DFT results

## Sc2NiPd5 [Pbam]
r2SCAN results
resistivity × MFP, worst axis: 17.5 ×10⁻¹⁶ Ω m²
spin polarization of the current: 15 %

## Ti4CrRh3 [P4/mmm]
r2SCAN results
resistivity × MFP, worst axis: 24.4 ×10⁻¹⁶ Ω m²
spin polarization of the current: -4 %

## Hf5AgSn3 [#193]
r2SCAN results
resistivity × MFP, worst axis: 46.8 ×10⁻¹⁶ Ω m²

## Ba2Zn [#139]
r²SCAN+rVV10 results
resistivity × MFP, worst axis: 23.4 ×10⁻¹⁶ Ω m²

## Mg4InBi [#123]
r2SCAN results
resistivity × MFP, worst axis: 199 ×10⁻¹⁶ Ω m²

## Sr12Zn5In [#71]
r2SCAN results
resistivity × MFP, worst axis: 54.5 ×10⁻¹⁶ Ω m²
spin polarization of the current: -5 %

## Sr2MgAu3Al4 [#115]
r2SCAN results
resistivity × MFP, worst axis: 27.7 ×10⁻¹⁶ Ω m²

## IrCu2Zn6 [P-3m1]
r2SCAN results
resistivity × MFP, worst axis: 12.0 ×10⁻¹⁶ Ω m²

## La2Ir3ZnP4 [#115]
r2SCAN results
resistivity × MFP, worst axis: 34.9 ×10⁻¹⁶ Ω m²

## SrCaPtAl [#160]
r²SCAN+rVV10 results
resistivity × MFP, worst axis: 20.7 ×10⁻¹⁶ Ω m²

## Sr3In2Ge2 [Immm]
r2SCAN results
resistivity × MFP, worst axis: 352 ×10⁻¹⁶ Ω m²

## La2NiAu3 [#25]
r2SCAN results
resistivity × MFP, worst axis: 17.1 ×10⁻¹⁶ Ω m²

## Ca4AgAl3 [#25]
r2SCAN results
resistivity × MFP, worst axis: 89.1 ×10⁻¹⁶ Ω m²

## NiCuAu [Cmcm]
r2SCAN results
resistivity × MFP, worst axis: 9.66 ×10⁻¹⁶ Ω m²
spin polarization of the current: 36 %

## MnCrS4 [#12]
r²SCAN+rVV10 results
resistivity × MFP, worst axis: 43.0 ×10⁻¹⁶ Ω m²
spin polarization of the current: 58 %

## VMoPt2 [#123]
r2SCAN results
resistivity × MFP, worst axis: 11.1 ×10⁻¹⁶ Ω m²
spin polarization of the current: -10 %

## Y5CuIn4 [P4/mmm]
r2SCAN results
resistivity × MFP, worst axis: 37.2 ×10⁻¹⁶ Ω m²

## Ni4PtCu [Cmmm]
r2SCAN results
resistivity × MFP, worst axis: 8.09 ×10⁻¹⁶ Ω m²
spin polarization of the current: 52 %

## Ti2NiIr9 [#123]
r2SCAN results
resistivity × MFP, worst axis: 14.0 ×10⁻¹⁶ Ω m²

## HfVB2 [#38]
r2SCAN results
resistivity × MFP, worst axis: 24.8 ×10⁻¹⁶ Ω m²

## yttrium monocarbide (YC) [#12]
r²SCAN+rVV10 results
resistivity × MFP, worst axis: 24.0 ×10⁻¹⁶ Ω m²
spin polarization of the current: -13 %

## Ca3ZnGa2 [#65]
r2SCAN results
resistivity × MFP, worst axis: 12.3 ×10⁻¹⁶ Ω m²

## MgZrAu6 [#12]
r2SCAN results
resistivity × MFP, worst axis: 23.7 ×10⁻¹⁶ Ω m²

## LaRhSn [#189]
r2SCAN results
resistivity × MFP, worst axis: 22.9 ×10⁻¹⁶ Ω m²

## Sc5HfPd4 [#123]
r2SCAN results
resistivity × MFP, worst axis: 27.3 ×10⁻¹⁶ Ω m²

## SrCuGa4 [#63]
r2SCAN results
resistivity × MFP, worst axis: 18.1 ×10⁻¹⁶ Ω m²

## Y3NiCu3 [C2/m]
r2SCAN results
resistivity × MFP, worst axis: 27.9 ×10⁻¹⁶ Ω m²

## BaRhZnGa [#160]
r2SCAN results
resistivity × MFP, worst axis: 33.3 ×10⁻¹⁶ Ω m²

## CrPdPt2 [#123]
r2SCAN results
resistivity × MFP, worst axis: 6.92 ×10⁻¹⁶ Ω m²

## CaAg4Al8 [#139]
r2SCAN results
resistivity × MFP, worst axis: 20.6 ×10⁻¹⁶ Ω m²

## Sc3Pd12In [#123]
r2SCAN results
resistivity × MFP, worst axis: 19.3 ×10⁻¹⁶ Ω m²

## Sr3Ca3Zn4 [#38]
r2SCAN results
resistivity × MFP, worst axis: 20.9 ×10⁻¹⁶ Ω m²